DFT results

Compound & Space group & Functional & Remark & Energy above the convex hull [meV atom⁻¹] & ρ_calc [g/cm3] \\
\hline
O6 Pm1 Pr2 Rb3 & C2/m & r²SCAN & 4f levels left out & 1 & 5.66 \\